DFT (r2SCAN) predicts that Ni1 Sb31 Sc32 (No. 229) has a unit cell volume (Z = 2) of 3007 Å³. r2SCAN+D3(BJ) predicts that H2Cd2O3 (P-3m1) has a unit cell volume of 76.27 Å³ and a number of formula units Z of 1. DFT (r2SCAN) gives Pd2Ag (I4/mmm) a unit cell volume of 93.84 Å³, a number of formula units Z of 2 and a volume per atom of 15.64 Å³. DFT (r2SCAN) predicts that CeTi2Si (Cmcm) has a unit cell volume of 334.7 Å³, a number of atoms in the cell of 16 and a volume per atom of 20.92 Å³. rVV10 gives Mo4 S3 Se7 Sn1 (No. 156) a unit cell volume of 321.5 Å³ and a number of formula units Z of 1. HSEsol predicts that Hg1 Pb3 Te6 Zn2 (No. 12) has a unit cell volume of 683.8 Å³ and a number of atoms in the cell of 24. DFT (LDA) gives Ti4IrRh (P4/mmm) a unit cell volume (Z = 1) of 86.81 Å³. r2SCAN+rVV10 gives S1 Sb1 Te1 (No. 2) a unit cell volume (6 atoms) of 175.7 Å³.